Computed values

According to DFT (r2SCAN), HfPd2Zn [Pmmn] has a permittivity at 633 nm (ε1) of 4.8 and a permittivity at 633 nm (ε2) of 18.

According to DFT (r2SCAN), the (311) surface of NiP [Cmc21] (no spin) has a surface energy of 1.10 J/m².

At the DFT (r2SCAN) level, Sc5Se4 [I4/m] (remark: metallic, and in good metals electrons carry most of the heat) shows a bulk over shear modulus of 2.44, a longitudinal sound speed of 4.75 km/s, a transverse sound speed of 2.44 km/s, a mean sound speed of 2.74 km/s, a Debye temperature of 286 K and a minimum lattice thermal conductivity of 0.66 W/(m K).

At the DFT (r2SCAN) level, Mn2Ni3As [R-3m] shows a plasma frequency of 4.41 eV, a rms Fermi velocity of 5.41 ×10⁵ m/s, a resistivity times mean free path of 14.4 ×10⁻¹⁶ Ω m², a lowest plasma frequency of 3.42 eV, a highest plasma frequency of 5.91 eV and a resistivity times mean free path along best axis of 8.45 ×10⁻¹⁶ Ω m².

At the DFT (r2SCAN) level, Rb2HfO3 [Cmcm] shows a cohesive energy with spin-orbit coupling of 5.37 eV/atom.

At the r2SCAN with HSE06 band edges level, Cl on the O site (Cl_O) in α-Bi2Mo3O12 (at (0.38, 0.21, 0.43), Wyckoff 4e, for the growth condition that minimizes the defect's E_f) (remark: further charges may be stable) shows a formation energy with Fermi level at valence band top (charge +1) of -1.43 eV and a formation energy with Fermi level at valence band top (charge 0) of 1.43 eV.

At the revTPSS level, Na3TeF [Pm-3m] shows a mean electron mass of 0.24 electron masses.

According to r2SCAN+rVV10 with HSE06 band edges, I-42m Cu2HgSiTe4(001) grown on Pm-3m CsPbBr3(100) has a valence offset (film less substrate) of 0.351 eV and a conduction offset (film less substrate) of 0.0228 eV.

According to r2SCAN+rVV10 with HSE06 band edges, P213 RuSi(110) on F-43m ZnSe(110) has a valence offset (film less substrate) of 1.04 eV and a conduction offset (film less substrate) of -0.60 eV.

At the r2SCAN+rVV10 level, C2H7CeO8S [P-1] shows a bulk over shear modulus of 2.26, a longitudinal sound speed of 4.98 km/s, a transverse sound speed of 2.63 km/s, a mean sound speed of 2.94 km/s, a Debye temperature of 412 K and a minimum lattice thermal conductivity of 1.3 W/(m K).

According to r2SCAN with HSE06 band edges, the Zr self-interstitial (Zr_i) in monoclinic ZrO2 [P2_1/c] (remark: further charges may be stable) has a zero phonon line (hole capture at charge +3) of 2.81 eV, a relaxation energy (hole capture at charge +3) of 0.81 eV, a mean phonon energy (hole capture at charge +3) of 71 meV, a lower bound on the Huang Rhys factor (hole capture at charge +3) of 11.4, a classical barrier to nonradiative capture (hole capture at charge +3) of 1.24 eV and an emission peak if radiative (hole capture at charge +3) of 2.00 eV.

According to r2SCAN+rVV10, Ba2GaN [Pnma] has a mean Bader basin volume (Ba) of 29.6 Å³, a mean Bader basin volume (Ga) of 36.7 Å³ and a mean Bader basin volume (N) of 17.5 Å³.